## orthorhombic Ge1 Mg1 Sr1 in Pnma
r2SCAN+SOC results
remark: The undoped crystal's own electrons and holes change the coefficient by 10 μV/K or more up to 10¹⁹ per cm³ at 600 K and up to 10²⁰ at 900 K, and the second set's often at heavier doping and lower temperature too. Those values, of which some even have their sign reversed, hang on the gap, and on giving electrons and holes the same relaxation time. r2SCAN usually makes a gap too narrow. HSE06 gives these bands a gap of 0.35 eV
intrinsic Seebeck coefficient along the c axis at 300 K: 102 μV/K

## monoclinic Bi3 Cd3 In3 S2 Se1 in Cm
PET-OMat-S (machine-learned potential) results
cell volume per atom: 34.0 A^3/atom

## monoclinic Cr1 K2 P2 S7 in C2/m
r2SCAN+rVV10 results
highest spin moment in any atom-centred sphere: 2.73 μ_B

## orthorhombic In1 Mg1 Sc1 Te3 in Cmcm
DFT (r2SCAN) results
band gap E_g neglecting spin-orbit coupling (r2SCAN): 0.95 eV

## tetragonal Al2 Fe1 Ir2 Ni1 Zr2(001) in P-4m2, NiIr-terminated, with ZrAl beneath
DFT (r2SCAN) results
work function φ: 4.45 eV

## tetragonal uranium oxytribromide in P4₂/mnm
r2SCAN+rVV10 results
U RMS displacement per axis at 298 K: 0.117 Å
O RMS displacement per axis at 298 K: 0.149 Å
Br RMS displacement per axis at 298 K: 0.168 Å

## tetragonal B1 Ge1 Li1 O4 in I-4, antimony incorporated on the germanium sublattice
hybrid DFT (HSE06) results
remark: further charges may be stable
E(+/-) - E_VBM: 3.98 eV
E_CBM - E(+/-): 2.80 eV

## tetragonal Mo1 Ni6 Pd1 in P4/mmm
DFT (r2SCAN) results
elastic constant C11: 305 GPa
elastic constant C12: 184 GPa
elastic constant C13: 180 GPa
elastic constant C33: 304 GPa
elastic constant C44: 123 GPa
elastic constant C66: 134 GPa

## triclinic Cu4 S24 Ti11 in P-1, spin-paired calculation
hybrid DFT (HSE06) results
calculated minimum vertical gap between the valence and conduction bands: 0.66 eV
density: 3.42 g/cc

## tetragonal Ga2 Ti1 V1 in P4/mmm
DFT (r2SCAN) results
average Bader volume per Ti atom: 11.8 Å^3
average Bader volume per V atom: 12.2 Å^3
average Bader volume per Ga atom: 17.7 Å^3

## R-3 CrCl3(0001) on R-3m NiCl2(0001)
r2SCAN+rVV10 with HSE06 band edges results
valence-band offset (CrCl₃ minus NiCl₂): -0.206 eV
conduction-band offset (CrCl₃ minus NiCl₂): -0.527 eV

## trigonal Mg2 Sb2 Sr1 in P-3m1, oxygen incorporated on the antimony sublattice
r2SCAN+rVV10 with HSE06 band edges results
ZPL (h⁺ capture at q = 0): 0.92 eV
Franck–Condon relaxation energy on hole trapping by the 0 charge state: 0.32 eV
mean phonon energy ħω for hole capture at q = 0: 32 meV
lower-bound Huang-Rhys factor for capture of a hole by the defect with charge 0: 10.0
classical NMP hole-capture barrier (initial charge state 0): 0.28 eV
PL peak position for radiative hole capture by the 0 charge state: 0.60 eV